1. LaYFe<sub>10</sub> (space group #47): DFT (r2SCAN) net moment 24.62 μB/formula unit
2. MgNi<sub>2</sub>Al (space group #225): DFT-PBEsol total magnetic moment 0.00 μB/formula unit
3. Y<sub>3</sub>VCo<sub>8</sub> (space group #160): DFT-PBEsol (remark: doubtful) magnetic moment 5.21 μB/formula unit
4. Y<sub>2</sub>Ru<sub>3</sub>Si (space group #166): DFT (r2SCAN) total spin moment per formula unit 0.00 μB
5. HgSbP (space group P3m1): r2SCAN+D4 net magnetic moment 0.00 μB per formula unit
6. Fe<sub>4</sub>HfN<sub>5</sub> (space group #156): DFT (r2SCAN) total magnetic moment 0.00 μB per formula unit
7. MnCo<sub>4</sub>Al<sub>3</sub> (space group #229): DFT (r2SCAN) net moment per formula unit 4.28 μB
8. V<sub>4</sub>InAlC<sub>2</sub> (space group #187): DFT (r2SCAN) total spin moment per formula unit 0.00 μB
9. Mn6N5 (space group C2/m): DFT (r2SCAN) magnetic moment per formula unit 0.00 μB
10. Dy<sub>3</sub>Mg<sub>8</sub> (space group #166): r2SCAN+rVV10 (remark: 4f moments left out) total spin moment per formula unit 0.00 μB
11. URh2Ge2 (space group I4/mmm): HSE12s magnetic moment 0.00 μB per formula unit
12. Cs<sub>2</sub>HgPtBr<sub>6</sub> (space group #139): r2SCAN+rVV10 total magnetic moment 0.00 μB/formula unit
13. BaB<sub>2</sub>Se<sub>6</sub> (space group #64): r2SCAN+rVV10 magnetic moment 0.00 μB per formula unit
14. HgZnGa<sub>3</sub>As<sub>3</sub>Se<sub>2</sub> (space group #8): DFT (r2SCAN) magnetic moment per formula unit 0.00 μB
15. Ta<sub>4</sub>OsFe<sub>2</sub>Ir (space group #166): DFT-PBEsol (remark: another spin order may be lower) magnetic moment 3.46 μB/formula unit
16. inverse weberite ZnFeF<sub>5</sub>·2H<sub>2</sub>O: r2SCAN+U total magnetization per formula unit 0.00 μB
17. Sr7LaGe2V6O24 (space group R-3m): DFT (r2SCAN) magnetic moment 7.00 μB/formula unit
18. La<sub>4</sub>PdC (space group #15): DFT (r2SCAN) total magnetic moment 0.61 μB/formula unit
19. MnPd<sub>5</sub>P (space group #123): AM05 net moment per formula unit 4.42 μB
20. CaAlCrO<sub>4</sub> (space group #2): DFT (r2SCAN) net magnetic moment 0.00 μB per formula unit
21. TiNbSbO<sub>6</sub> (space group #14): DFT (r2SCAN) magnetic moment per formula unit 0.00 μB
22. UPtGe (space group #44): DFT (r2SCAN) (remark: other calculations of this phase find no net moment) total magnetic moment per formula unit 2.29 μB
23. Na2UF6 (space group Immm): DFT (r2SCAN) (remark: other calculations of this phase find no net moment) net moment 2.00 μB/formula unit
24. IrAu<sub>4</sub>Zn<sub>5</sub> (space group #10): DFT (r2SCAN) total spin moment per formula unit 0.00 μB